Calculations on tetragonal Sr-Ag-Cu compound SrAgCu(100) (I-4m2) (4.3 Å film) with PBEsol yield a work function of 3.34 eV.

With Stillinger-Weber (force field), we obtain for trigonal ordered Hg0.5Cd0.5Se (P3m1) a lowest ω_opt(Γ) (< 0 if imaginary) of 36.53 1/cm.